First-principles data

formula & space group & system & functional & remark & result \\
\hline
cubic ordered GaAs₀.₂₅P₀.₇₅ & P4̄3m & arsenic interstitial (Asᵢ), at the defect's most favorable μ limit & r2SCAN with HSE06 band edges & further charges may be stable & defect formation energy at the valence band maximum (q = +3) 3.51 eV; defect formation energy at the valence band maximum (q = +2) 3.36 eV; defect formation energy at the valence band maximum (q = +1) 3.14 eV \\
monoclinic YP₅ & P2₁/m & phosphorus-site silicon (Si_P), 4f site at (0.38, 0.59, 0.05), at the chemical potential limit giving the lowest defect formation energy & r2SCAN with HSE06 band edges & - & defect formation energy at the valence band maximum (q = +1) 1.57 eV; defect formation energy at the valence band maximum (q = 0) 1.54 eV; defect formation energy at the valence band maximum (q = -1) 1.82 eV \\
cubic PbSe₂ & Pa3̄ & selenium-site chlorine (Cl_Se), at the defect's most favorable μ limit & r2SCAN+rVV10 with HSE06 band edges & - & defect formation energy at the valence band maximum (q = -1) 0.07 eV \\
Sr2Bi2O2Se3 & C2/m & Sr on Bi's site, in the growth that favours it most & r2SCAN with HSE06 band edges & - & defect formation energy at the valence band maximum (q = 0) 0.94 eV; defect formation energy at the valence band maximum (q = -1) 0.94 eV \\
tetragonal K₂SeBr₆ & P4/mnc & bromine interstitial (Brᵢ), chemical potentials set by the host's decomposition products & r2SCAN+rVV10 with HSE06 band edges & - & defect formation energy at the valence band maximum (q = +1) 0.28 eV; defect formation energy at the valence band maximum (q = 0) 1.85 eV; defect formation energy at the valence band maximum (q = -1) 3.85 eV \\
PbTi2O6 & C2/m & interstitial O, in equilibrium with the phases into which the crystal would decompose & r2SCAN with HSE06 band edges & - & defect formation energy at the valence band maximum (q = -2) 6.70 eV \\
tetragonal In₂TeSe₄ & I4/m & indium antisite on the selenium site (In_Se), at the defect's most favorable μ limit & r2SCAN+rVV10 with HSE06 band edges & - & defect formation energy at the valence band maximum (q = +3) 0.45 eV; defect formation energy at the valence band maximum (q = +2) 1.09 eV; defect formation energy at the valence band maximum (q = +1) 1.81 eV \\
Na3OCl & Pm-3m & interstitial H, in the growth that favours it most & r2SCAN with HSE06 band edges & - & defect formation energy at the valence band maximum (q = +1) -1.79 eV; defect formation energy at the valence band maximum (q = -1) 4.46 eV \\
A-type Dy₂O₃ & - & oxygen-site nitrogen (N_O), 1a site, fractional coordinates 0, 0, 0, growth limit where the defect forms most readily & r2SCAN with HSE06 band edges & - & defect formation energy at the valence band maximum (q = +2) -1.31 eV; defect formation energy at the valence band maximum (q = 0) 1.72 eV; defect formation energy at the valence band maximum (q = -1) 3.81 eV \\
monoclinic Ag₄P₂S₇ & C2/c & sulfur-site bromine (Br_S), 8f position, fractional coordinates 0.0, 0.37, 0.6, synthesis conditions most favouring the defect & r2SCAN with HSE06 band edges & - & defect formation energy at the valence band maximum (q = +1) 0.28 eV; defect formation energy at the valence band maximum (q = -1) 3.19 eV \\
YF3 & P63/m & Mg on Y's site, in the growth that favours it most & r2SCAN with HSE06 band edges & - & defect formation energy at the valence band maximum (q = +2) 1.13 eV; defect formation energy at the valence band maximum (q = 0) 1.68 eV; defect formation energy at the valence band maximum (q = -1) 4.59 eV \\
double perovskite PtZnLa₂O₆ & - & zinc monovacancy (V_Zn), at the defect's most favorable μ limit & r2SCAN with HSE06 band edges & further charges may be stable & defect formation energy at the valence band maximum (q = -1) 3.02 eV; defect formation energy at the valence band maximum (q = -2) 3.60 eV \\
AsO2 & Pnma & F on O's site, site 4c at 0.41 0.25 0.44, in the growth that favours it most & r2SCAN+rVV10 with HSE06 band edges & further charges may be stable & defect formation energy at the valence band maximum (q = +1) -1.77 eV; defect formation energy at the valence band maximum (q = -1) 3.67 eV \\
Na3Sn2ClF6 & R-3c & Tb on Na's site, site 12c at 0 0 0.18, in the growth that favours it most & r2SCAN with HSE06 band edges & further charges may be stable & defect formation energy at the valence band maximum (q = +2) -2.75 eV; defect formation energy at the valence band maximum (q = 0) 3.77 eV \\
C8H14ClGaN6S2 & P-1 & F on Cl's site, in equilibrium with the phases into which the crystal would decompose & r2SCAN+rVV10 with HSE06 band edges & - & defect formation energy at the valence band maximum (q = 0) -0.03 eV \\
rhombohedral SnCdF₆ & R3̄ & tin-site antimony (Sb_Sn), at the defect's most favorable μ limit & r2SCAN with HSE06 band edges & - & defect formation energy at the valence band maximum (q = +1) -4.40 eV; defect formation energy at the valence band maximum (q = -1) 6.04 eV \\
rhombohedral GaInO₃ & R3̄ & indium antisite on the gallium site (In_Ga), at the defect's most favorable μ limit & r2SCAN with HSE06 band edges & - & defect formation energy at the valence band maximum (q = 0) 0.37 eV \\
orthorhombic ZnAgPS₄ & Pna2₁ & sulfur antisite on the zinc site (S_Zn), at the defect's most favorable μ limit & r2SCAN with HSE06 band edges & - & defect formation energy at the valence band maximum (q = +2) 0.99 eV; defect formation energy at the valence band maximum (q = +1) 1.07 eV; defect formation energy at the valence band maximum (q = 0) 1.44 eV; defect formation energy at the valence band maximum (q = -1) 3.03 eV; defect formation energy at the valence band maximum (q = -2) 5.14 eV \\
rhombohedral LuTlTe₂ & R3̄m & tellurium-site nitrogen (N_Te), at the defect's most favorable μ limit & r2SCAN+rVV10 with HSE06 band edges & - & defect formation energy at the valence band maximum (q = 0) 1.28 eV; defect formation energy at the valence band maximum (q = -1) 1.28 eV \\
cubic Bi₄Au₃Y₃ & I4̄3d & yttrium-site samarium (Sm_Y), at the defect's most favorable μ limit & r2SCAN+rVV10 with HSE06 band edges & - & defect formation energy at the valence band maximum (q = 0) 0.06 eV \\
trigonal CsK₂HoP₂O₈ & P3̄m1 & oxygen-site fluorine (F_O), 2d (1/3, 2/3, z) with z = 0.92, growth limit where the defect's ΔH_f is lowest & r2SCAN with HSE06 band edges & - & defect formation energy at the valence band maximum (q = +1) -2.68 eV; defect formation energy at the valence band maximum (q = 0) 2.46 eV; defect formation energy at the valence band maximum (q = -1) 6.04 eV \\
orthorhombic GeAsS & Pnna & sulfur-site nitrogen (N_S), at the defect's most favorable μ limit & r2SCAN+rVV10 with HSE06 band edges & - & defect formation energy at the valence band maximum (q = 0) 2.97 eV; defect formation energy at the valence band maximum (q = -1) 3.86 eV \\
alpha-Si₃N₄ & - & magnesium interstitial (Mgᵢ), at the defect's most favorable μ limit & r2SCAN with HSE06 band edges & further charges may be stable & defect formation energy at the valence band maximum (q = +2) -3.72 eV; defect formation energy at the valence band maximum (q = +1) 0.97 eV; defect formation energy at the valence band maximum (q = 0) 5.63 eV \\
monoclinic Al₄Sc₂Sr₆O₁₅ & C2 & oxygen-site nitrogen (N_O), 4c site (0.24, 0.3, 0.23), most favorable growth conditions for this defect & r2SCAN with HSE06 band edges & - & defect formation energy at the valence band maximum (q = 0) 2.11 eV; defect formation energy at the valence band maximum (q = -1) 4.53 eV \\
wurtzite-derived BeSiN₂ & - & nitrogen interstitial (Nᵢ), at the defect's most favorable μ limit & r2SCAN with HSE06 band edges & - & defect formation energy at the valence band maximum (q = +3) 3.63 eV; defect formation energy at the valence band maximum (q = +2) 3.61 eV; defect formation energy at the valence band maximum (q = +1) 4.45 eV; defect formation energy at the valence band maximum (q = 0) 6.84 eV; defect formation energy at the valence band maximum (q = -1) 10.34 eV; defect formation energy at the valence band maximum (q = -2) 16.56 eV \\
triclinic NaP₁₅ & P1̄ & phosphorus-site oxygen (O_P), Wyckoff 2i, x = 0.11, y = 0.91, z = 0.35, growth conditions giving the defect its lowest formation energy & r2SCAN+rVV10 with HSE06 band edges & - & defect formation energy at the valence band maximum (q = +1) 0.73 eV; defect formation energy at the valence band maximum (q = 0) 2.02 eV; defect formation energy at the valence band maximum (q = -1) 3.36 eV \\
Ba5Ta4O15 & P-3m1 & K on Ba's site, site 1a at 0 0 0, in the growth that favours it most & r2SCAN with HSE06 band edges & further charges may be stable & defect formation energy at the valence band maximum (q = +1) 2.31 eV; defect formation energy at the valence band maximum (q = 0) 1.40 eV; defect formation energy at the valence band maximum (q = -1) 2.24 eV \\
In2SnO5 & Cmcm & Fe on Sn's site, in the growth that favours it most & r2SCAN with HSE06 band edges & further charges may be stable & defect formation energy at the valence band maximum (q = 0) 1.06 eV; defect formation energy at the valence band maximum (q = -1) 3.22 eV \\
monoclinic CuYSe₂ & C2/m & yttrium antisite on the copper site (Y_Cu), at the defect's most favorable μ limit & r2SCAN with HSE06 band edges & further charges may be stable & defect formation energy at the valence band maximum (q = +2) 1.34 eV; defect formation energy at the valence band maximum (q = +1) 2.75 eV; defect formation energy at the valence band maximum (q = 0) 4.58 eV \\
cubic ordered Mg₀.₂₅Cd₀.₇₅Te & P4̄3m & magnesium-site lithium (Li_Mg), at the defect's most favorable μ limit & r2SCAN+rVV10 with HSE06 band edges & further charges may be stable & defect formation energy at the valence band maximum (q = +1) 1.26 eV; defect formation energy at the valence band maximum (q = 0) 1.09 eV; defect formation energy at the valence band maximum (q = -1) 1.22 eV \\
orthorhombic BaGe₂O₅ & Cmce & hydrogen interstitial (Hᵢ), at the defect's most favorable μ limit & r2SCAN with HSE06 band edges & further charges may be stable & defect formation energy at the valence band maximum (q = +1) -2.39 eV; defect formation energy at the valence band maximum (q = -1) 5.36 eV \\
cubic WSnCu₆Se₈ & F4̄3m & copper antisite on the tin site (Cu_Sn), at the defect's most favorable μ limit & r2SCAN with HSE06 band edges & - & defect formation energy at the valence band maximum (q = -2) 2.30 eV; defect formation energy at the valence band maximum (q = -3) 4.02 eV \\